DFT results

We ran DFT-r2SCAN on Li3Ag3Sb2O8 (R3) (remark: doubtful: the cell and its end members may not have kept one structure) and found that its Ag3SbO4–Li3SbO4 mixing energy (P-43n endmembers as reference) is 26.26 meV per atom.